First-principles data

compound  space group  system  method  magnetic-ion character at the poorer band edge in DMFT, set to 0 if gapless or if a wide band determines the gap [%]  mean persistent Mn moment (DMFT) [μB]
MnHfO3  No. 148  double counting: following, kelvin: 600  PBEsol+DMFT at 600 K  2  4.8